{"compound": "GaInLi₂S₄", "space_group": "I-4", "method": "HSE06", "mean electron mass [electron masses]": 0.33}
{"compound": "La₄Ca₇Ge₆", "space_group": "C2/m", "method": "r²SCAN", "largest spin moment within a sphere [μB]": 0.26}
{"compound": "calcium carbonate", "space_group": "P-1", "system": "(10-1) face, terminated by 2 O over C", "experiment": "CaCO3 (R-3c): surface energy = 0.23 J/m² (single crystal, 298 K)", "method": "r²SCAN", "surface energy [J/m²]": 0.56}
{"compound": "IrRu₂HfB", "space_group": "P4/mmm", "method": "r²SCAN", "bulk modulus [GPa]": 272}
{"compound": "Zr6Zn7Al13", "space_group": "Cmmm", "system": "(010) surface", "method": "r²SCAN", "surface energy [J/m²]": 1.21}
{"compound": "La₄GeP₂Se", "space_group": "P2/m", "method": "PBEsol", "theoretical band gap [eV]": 0.00}
{"compound": "Ti₃PbO₇", "space_group": "P2₁/m", "system": "(110) face", "method": "r²SCAN", "surface energy [J/m²]": 0.70}
{"compound": "BiCs₃Te₃", "space_group": "P2₁3", "method": "r2SCAN+rVV10", "energy of formation [eV per atom]": -0.99}
{"compound": "Pt₂ScY", "space_group": "P4/mmm", "method": "r²SCAN", "electrons per atom (filled shells, Y 4d)": 2.1, "band centre from the Fermi level (filled shells, Y 4d) [eV]": -3.08, "electrons per atom (filled shells, Sc 3d)": 1.8, "band centre from the Fermi level (filled shells, Sc 3d) [eV]": -3.05, "electrons per atom (filled shells, Pt 5d)": 9.0, "band centre from the Fermi level (filled shells, Pt 5d) [eV]": -3.65}
{"compound": "sodium selenite", "space_group": "P2₁/c", "method": "r²SCAN", "strongest infrared line [cm-1]": 702, "strongest infrared line's intensity [km/mol]": 563, "total infrared intensity [km/mol]": 2021, "highest polar longitudinal frequency [cm-1]": 811}
{"compound": "MgCd2Te3", "space_group": "Cc", "method": "r2SCAN + SOC", "undoped conductivity over relaxation time (best conducting, 900 K) [×10¹⁸ per Ω m s]": 0.00026, "undoped conductivity over relaxation time (second, 900 K) [×10¹⁸ per Ω m s]": 0.00026, "undoped conductivity over relaxation time (third, 900 K) [×10¹⁸ per Ω m s]": 0.00025}
{"compound": "CuScLa₂", "space_group": "P4mm", "method": "r²SCAN", "hydrostatic bulk modulus [GPa]": 36.1}
{"compound": "Al₅PdY", "space_group": "P4/mmm", "system": "-0.5% uniaxial deformation along [100]", "method": "v2-sregTM", "density of states within about 0.2 eV of the Fermi level [states/eV per atom]": 0.311}
{"compound": "AlTa₃C₂ MAX phase", "method": "r²SCAN", "mean linear thermal expansion at 300 K [ppm/K]": 5.7, "mean linear thermal expansion from 300 to 1000 K [ppm/K]": 6.7, "fully quasi harmonic thermal expansion at 300 K [ppm/K]": 5.8, "electrons part of thermal expansion [ppm/K]": 0.1, "mean Gruneisen parameter at 300 K": 1.62, "thermal pressure at 300 K [MPa/K]": 4.0}
{"compound": "InRuSc₂", "space_group": "P4/mmm", "method": "r²SCAN", "electron phonon coupling lambda": 0.21, "three lowest branches share of lambda [%]": 49, "superconducting temperature [K]": 0.00, "superconducting temperature anisotropic [K]": 0.00, "Sommerfeld coefficient with phonon enhancement [mJ/(K² mol of formula units)]": 3.4, "states of both spins at Fermi level [per eV per atom]": 0.30}
{"compound": "Hg₄MgS₅", "space_group": "P3m1", "method": "HSE06", "theoretical smallest direct gap [eV]": 0.756}
{"compound": "IrCs₄S₄", "space_group": "C2/m", "system": "+1.5% uniaxial deformation along [100]", "method": "HSE06", "remark": "not the ground state", "largest spin moment on one atom [μB]": 1.470, "energy relative to the unstrained cell [meV/atom]": 0.396, "uniaxial stress, positive in tension [GPa]": 0.234}
{"compound": "Al₄Tc", "space_group": "Cm", "method": "r²SCAN", "absorption of a small sphere in water (400 to 700 nm) [μm²/μm³]": 7.4, "absorption of a small sphere in water (700 to 1350 nm) [μm²/μm³]": 3.2}
{"compound": "Zr2CoNi", "space_group": "P-1", "method": "r²SCAN", "quadrupole coupling size (Ni) [MHz]": 12.9, "highest NQR line (Ni) [MHz]": 6.82}
{"compound": "non-crystalline Si₀.₄N₀.₄O₀.₂", "system": "Eu atom occupying a Si site (Eu_Si), site-averaged", "method": "HSE06", "remark": "this method missed its lab check in oxides; a learned potential made the glass; only 1 of 6 sites gave a value", "vertical level above valence band (charge 0 to -1) [eV]": 2.49, "vertical level below conduction band (charge 0 to -1) [eV]": 2.65, "vertical level above valence band (charge -1 to 0) [eV]": 0.57, "vertical level below conduction band (charge -1 to 0) [eV]": 4.56}
{"compound": "Pd3Au3Zn2", "space_group": "P-62m", "method": "r²SCAN", "colour CIELAB (L*)": 80, "colour CIELAB (a*)": 0.00, "colour CIELAB (b*)": 2, "colour CIELAB (C*)": 2}
{"compound": "PtRhFe₄", "space_group": "F-43m", "method": "r²SCAN", "magnetisation [T]": 1.87, "spin polarisation at Fermi level [%]": -52}
{"compound": "MnSr₂BaS₄", "space_group": "Cmcm", "method": "r2SCAN+rVV10", "energy above hull [meV/atom]": 41, "cohesive energy [eV/atom]": 4.85, "density [g/cm³]": 3.85}
{"compound": "WTlCs₂Cl₆", "space_group": "Fm-3m", "method": "r2SCAN+U+rVV10", "net moment [μB per atom]": 0.00}